Calculated properties

formula, symmetry, functional, result
Mn₂O₃F, "Cmcm, no. 63", r2SCAN+U, nearest neighbours (Mn–O) 1.87 Å; nearest neighbours (Mn–F) 1.94 Å
LaNiPoO6, C2, r2SCAN+U, nearest neighbours (Ni–O) 1.88 Å; nearest neighbours (Po–O) 2.01 Å; nearest neighbours (La–O) 2.44 Å
Sc2MgAg2Au2In, P-4m2, r2SCAN, nearest neighbours (Mg–Au) 2.85 Å; nearest neighbours (Sc–Au) 2.85 Å; nearest neighbours (Sc–Ag) 2.88 Å; nearest neighbours (Ag–In) 2.93 Å
MnTiNbSe4, P1, r2SCAN, nearest neighbours (Ti–Se) 2.52 Å; nearest neighbours (Nb–Se) 2.54 Å; nearest neighbours (Mn–Se) 2.60 Å